Simulation summary

Sc$_{6}$Tl$_{2}$InS$_{3}$ in No. 12 / MACE-MPA-0 (machine-learned potential) / energy of formation -1.14 eV per atom
Ti$_{6}$WMoC$_{4}$ in No. 160 / HSE03+SOC / calculated band gap 0.00 eV
La$_{3}$MnN$_{5}$ in No. 140 / r2SCAN / nearest neighbours (Mn–N) 1.72 Å / nearest neighbours (La–N) 2.50 Å
2H-WSe$_{2}$ / HSE06 with spin–orbit coupling / undoped Seebeck coefficient (a, 900 K) -21 μV/K / undoped Seebeck coefficient (c, 900 K) -388 μV/K
MgTa$_{2}$S$_{4}$ in No. 44, T = 300 K / r2SCAN / median free path (heat carriers) 68 nm / median speed (heat carriers) 3.1 km/s / median lifetime (heat carriers) 23 ps
CaInI$_{3}$ in No. 63 / r2SCAN / calculated band gap 3.28 eV
TiC (100)/LaOBr (001) contact / r2SCAN+rVV10 with HSE06 band edges (remark: this method failed a lab check: a barrier's change between two metals on one substrate) / electron barrier 1.35 eV / hole barrier 3.67 eV
Li$_{7}$SbO$_{6}$ in No. 146 / r2SCAN / electrons per atom (filled shells, Sb 5s) 0.7 / band centre from the valence band top (filled shells, Sb 5s) -7.01 eV / electrons per atom (filled shells, Sb 5p) 1.1 / band centre from the valence band top (filled shells, Sb 5p) -3.79 eV / electrons per atom (filled shells, O 2p) 5.3 / band centre from the valence band top (filled shells, O 2p) -1.46 eV